formula, space group, system, theory, remark, result, lab value
WYN3, P2_1/m, vacant W site, HSE06 hybrid DFT, -, transition level above valence band (0/-1) 2.19 eV; transition level below conduction band (0/-1) 0.20 eV, -
SnMgAg2S4, I-4, vacant S site, r²SCAN with HSE06 band edges, further charges may be stable, transition level above valence band (+2/+1) 0.42 eV; transition level below conduction band (+2/+1) 1.51 eV; transition level above valence band (+1/0) 0.52 eV; transition level below conduction band (+1/0) 1.41 eV, -
ZnCdSe2, Cm, "Se antisite on the Zn site, site at 0.75 0 0.24, multiplicity 2, Wyckoff letter a", r²SCAN+rVV10 with HSE06 band edges, further charges may be stable, transition level above valence band (+2/+1) 0.07 eV; transition level below conduction band (+2/+1) 1.78 eV; transition level above valence band (+1/0) 0.53 eV; transition level below conduction band (+1/0) 1.32 eV; transition level above valence band (0/-2) 1.52 eV; transition level below conduction band (0/-2) 0.33 eV, -
glassy Hf2Si2N2O5, -, "Ta-for-Hf substitution, averaged over sites", HSE06 hybrid DFT, this method failed its lab check in oxides; a learned potential made the glass, transition level above valence band (+1/0) 3.39 eV; transition level below conduction band (+1/0) 1.00 eV; transition level above valence band (0/-1) 3.64 eV; transition level below conduction band (0/-1) 0.74 eV; transition level above valence band (+1/-1) 3.52 eV; transition level below conduction band (+1/-1) 0.87 eV, -
Mg4Sb2O9, P-3c1, Sb interstitial, r²SCAN with HSE06 band edges, further charges may be stable, transition level above valence band (+5/+3) 1.81 eV; transition level below conduction band (+5/+3) 3.01 eV, -
monoclinic HfO2, -, Nb–Mg complex (Nb_Hf–Mg_Hf), PBE0, the host may rearrange around Mg_Hf–Nb_Hf(+1), transition level above valence band (+1/-1) 1.50 eV, -
double perovskite NbDySr2O6, -, Dy antisite on the Sr site, r²SCAN with HSE06 band edges, further charges may be stable; 4f levels left out, transition level above valence band (+1/0) 4.25 eV; transition level below conduction band (+1/0) 0.62 eV, -
RbBiCr4O14, P21/c, Rb on Bi's site, r²SCAN with HSE06 band edges, further charges may be stable, transition level above valence band (0/-2) 1.23 eV; transition level below conduction band (0/-2) 2.19 eV, -
CdAg2SiTeSe3, Cm, F-for-Te substitution, r²SCAN+rVV10 with HSE06 band edges, -, transition level above valence band (+1/0) 1.19 eV; transition level below conduction band (+1/0) 0.02 eV, -
glassy La2Si2O7, -, "interstitial C, averaged over sites", HSE06 hybrid DFT, this method failed its lab check; a learned potential made the glass, transition level above valence band (-2/-4) 4.35 eV; transition level below conduction band (-2/-4) 1.49 eV; transition level above valence band (+2/-1) 3.54 eV; transition level below conduction band (+2/-1) 2.30 eV; transition level above valence band (-1/-4) 4.18 eV; transition level below conduction band (-1/-4) 1.65 eV, -
TiCuPSe5, P-1, Cu interstitial, DD-RSH-CAM, -, transition level above valence band (+1/0) 0.48 eV; transition level below conduction band (+1/0) 0.67 eV, -
zinc-blende GaAs, -, Mg-for-Ga substitution, HSE06 hybrid DFT, -, transition level above valence band (0/-1) 0.03 eV; transition level below conduction band (0/-1) 1.32 eV, "GaAs (F-43m): defect level above the valence band = 0.03 eV (for Mg, shallow acceptor), defect level above the valence band = 28.4 meV (for Mg, acceptor on Ga site)"